DFT results

Within r²SCAN, CrAl2 [Pnma] (spins ferromagnetic) is found to have an a of 5.238 Å, a length of lattice vector b of 3.931 Å, a unit-cell parameter c of 8.215 Å, a ρ_calc of 4.161 g/cm3 and an average nearest-neighbor distance of 2.577 Å.

Within GGA-PBEsol, Gd2Si2O7 (gadolinium pyrosilicate) [C2/m, No. 12] ((100)-plane biaxial strain: -0.75%) is found to have an a of 6.982 Å, a length of lattice vector b of 9.016 Å, a unit-cell parameter c of 4.714 Å, a ρ_calc of 5.506 g/cm3, an average nearest-neighbor distance of 1.750 Å and a minimum first-shell distance around O of 1.628 Å. In experiments on unstrained Gd2Si2O7 (Pna21), the density is 5.46 g/cm³ (X-ray density).